Crystal & Symmetry & Case & Method & Remark & Result & experiment \\
\hline
CaY3In4 & #166 & - & DFT-r2SCAN & - & average interband contribution to Im(ε) in the 800–2500 nm range 27 & - \\
Ca2TlN & #63 & - & DFT-r2SCAN & - & mean atoms-in-molecules (AIM) charge on Ca 1.38 e; mean atoms-in-molecules (AIM) charge on Tl -0.74 e; mean atoms-in-molecules (AIM) charge on N -2.01 e & - \\
cubic antiperovskite Ni3CuN & - & - & DFT-r2SCAN & - & relative change in magnetic moment per unit volumetric strain, (dM/M)/(dV/V) 3.79; bulk modulus under hydrostatic loading 217 GPa & - \\
ZrPdAl & #63 & - & DFT-r2SCAN & - & volume per atom 17.7 Å3/atom & - \\
BaNi2TiO6 & #2 & - & r2SCAN+U & - & density ρ 5.80 g/cm^3; E_hull (compound itself excluded from the hull) 44 meV/atom & - \\
BaPdO2 & #123 & - & DFT-r2SCAN & - & barium 5d density of states at the Fermi energy per eV per barium atom 0.029; palladium 4d density of states at the Fermi energy per eV per palladium atom 0.69; oxygen 2p density of states at the Fermi energy per eV per oxygen atom 0.37 & - \\
Ag3GeP7 & #11 & at 600 K & DFT-r2SCAN & - & lattice thermal conductivity along the a axis within a single 100 nm grain 0.97 W/(m·K); lattice thermal conductivity along the b axis within a single 100 nm grain 0.97 W/(m·K); lattice thermal conductivity κL of an individual 100 nm crystallite along the c axis 0.78 W/(m·K) & - \\
PbI2(0001) (P63mc) [4H polytype] deposited on WSe2(0001) (P63/mmc) & - & - & r2SCAN+rVV10 & - & interfacial work of separation 0.231 J/m2; smallest cross-interface atomic separation 3.75 Å; interface dipole barrier -0.0266 eV & - \\
C12H12BF2N3O & #2 & - & r2SCAN+rVV10 & - & hole effective mass at 9 degrees from the crystallographic a direction 2.4 m_0; valence-band hole effective mass at an angle of 16° to c 13 m_0 & - \\
Pt2SnS6 & #12 & Pt interstitial (Pt_i) & DFT-HSE06 & further charges may be stable & donor level (+1/0) above Ev 1.15 eV; donor level (+1/0) below Ec 0.78 eV & - \\
LiZrRhPb & F-43m & - & DFT (LDA) & - & hole effective mass (harmonic mean over directions) 0.920 m_0; shear modulus (VRH average) 60.94 GPa; VRH Young's modulus 159.2 GPa; C11 189.9 GPa; C12 110.7 GPa & - \\
NaGdCl4 & #2 & at 300 K & r2SCAN+rVV10 & - & force from third-order IFCs as % of that from second-order IFCs at classical thermal displacements 22; percentage contribution of four-phonon processes to the scattering of heat-carrying phonons 15; wave-like tunneling share of κL in percent 27 & - \\
Pd4Se & #114 & - & DFT-r2SCAN & - & avg. imaginary dielectric constant from band-to-band transitions (800–2500 nm) 42.7; average C_abs/V of a small sphere in water (λ = 700–1350 nm) 5.5 μm² per μm³; average C_abs/V of a small sphere in water (λ = 400–700 nm) 17.1 μm² per μm³ & - \\
Ti3S & #167 & - & DFT-r2SCAN & - & E_f -0.68 eV atom⁻¹ & - \\
TaNb2VSe8 & #160 & - & DFT-HSE06 & - & computed band gap 0.00 eV & - \\
Rb3KS2 & #115 & - & r2SCAN+rVV10 shifted to the HSE06 gap & - & direct absorption onset at α = 1 μm⁻¹ 3.42 eV; computed onset–gap separation (E_onset − E_gap) 0.43 eV; direct absorption onset at α = 10 μm⁻¹ 3.94 eV; α_direct at λ = 589 nm 0.00 per μm; ideal solar cell efficiency for a 0.5 μm thick absorber with direct absorption only 1.4 % & - \\
CsRbAg2Br6 & #123 & P4/mmm order with 33% unlike pairs & DFT-HSE06 & - & density of states N(E) averaged over approximately EF ± 0.4 eV 0.187 states/eV per atom & - \\
Sr6YSc(BO3)6 & #148 & - & DFT-r2SCAN & - & B–O nearest-neighbor distance 1.36 Å; Sc–O nearest-neighbor distance 2.09 Å; Y–O nearest-neighbor distance 2.28 Å; Sr–O nearest-neighbor distance 2.52 Å & - \\
Ti in contact with Si(001) & - & - & r2SCAN with HSE06 band edges & - & n-type Schottky barrier height 0.32 eV; p-type Schottky barrier height 0.79 eV & Ti on Si: Schottky barrier for electrons = 0.5 eV (n+ Si contact), Schottky barrier for holes = 0.61 eV ((111) face, p-type) \\
C18H26N2O10P2 & #2 & - & r2SCAN+rVV10 & - & energy above hull (E_hull) 146 meV/atom; cohesive energy Ec 4.77 eV atom⁻¹; density ρ 1.60 g/cm^3 & - \\
Cu2SnSiAs4 & #82 & - & DFT-r2SCAN & - & Drude plasma frequency 3.74 eV; Fermi velocity vF (rms) 4.74 ×10⁵ m/s; ρ0λ product 19.1 ×10⁻¹⁶ Ω m²; min. plasma freq. 3.65 eV; maximum Drude plasma frequency 3.91 eV; ρ × λ (best axis) 18.3 ×10⁻¹⁶ Ω m² & - \\
Li4Ni3Fe(PO4)4 & #6 & - & DFT-HSE06 & without scattering by spins & phonon thermal conductivity along a at 300 K from the BTE with HSE06 force constants 3.68 W/(m·K); lattice thermal conductivity along the b axis at 300 K from the Boltzmann transport equation with HSE06 4.13 W/(m·K); lattice thermal conductivity along the c axis at 300 K (BTE, HSE06) 3.14 W/(m·K); κL,avg (300 K, isotopically pure, BTE, HSE06) 3.67 W/(m·K); HSE06 BTE lattice thermal conductivity κL in the best-conducting direction at 300 K 4.13 W/(m·K) & - \\
MgIr2Sn2 & P-3m1 & +0.75% biaxial strain in the (11-20) plane & DFT-HSE06 & without LO-TO splitting & highest optical phonon frequency at Γ 305 cm⁻¹ & - \\
NH4Sb4F13 & #82 & - & DFT-r2SCAN & - & 2p orbital population per N atom (occupied states) 4.2; band center ε_2p − E_VBM of occupied N states -6.64 eV; 1s orbital population per H atom (occupied states) 0.4; band center ε_1s − E_VBM of occupied H states -6.65 eV; 5s orbital population per Sb atom (occupied states) 1.7; band center ε_5s − E_VBM of occupied Sb states -4.81 eV & - \\
IrSn2 in contact with Si(111) & - & - & r2SCAN with HSE06 band edges & this method failed its lab check & n-type Schottky barrier height 0.74 eV; p-type Schottky barrier height 0.38 eV & - \\
RbKCuBr4 & P21/m & - & r2SCAN+rVV10 shifted to the HSE06 gap & - & computed onset–gap separation (E_onset − E_gap) 0.02 eV; direct absorption onset at α = 10 μm⁻¹ 1.90 eV; α_direct at λ = 589 nm 6.3 per μm; ideal solar cell efficiency for a 0.5 μm thick absorber with direct absorption only 25.6 % & - \\
Y6RuCu5 & Cmmm & - & DFT-r2SCAN & - & stiffness matrix element C44 36.6 GPa; stiffness matrix element C55 36.5 GPa; stiffness matrix element C66 37.7 GPa & - \\
BaSrTiS4 & P21/m & - & r2SCAN+rVV10 and r2SCAN & - & wavenumber of the most intense infrared band 460 cm⁻¹; integrated IR intensity (strongest peak) 452 km/mol; infrared intensity sum 2283 km/mol; maximum polar-mode LO frequency ωLO 505 cm⁻¹ & - \\
UMo13P9 & #187 & - & DFT-r2SCAN & - & unsigned on-site spin magnetic moment (U, w/ SOC) 1.74 μ_B; net μ_spin (SOC) 1.68 μB per formula unit & - \\
K2TeO3 & #147 & Te-on-K antisite defect (Te_K), site 1b at 0 0 0.5 & r2SCAN with HSE06 band edges & - & triple acceptor level (-2/-3) above Ev 4.17 eV; triple acceptor level (-2/-3) below Ec 0.59 eV & - \\
Zr3TiO8 & Pmm2 & - & DFT (LDA) & - & computed band gap 2.62 eV & - \\
Ca2HfTaP4 & #10 & - & DFT-r2SCAN & - & ρλ figure of merit along the worst transport axis 42.3 ×10⁻¹⁶ Ω m² & - \\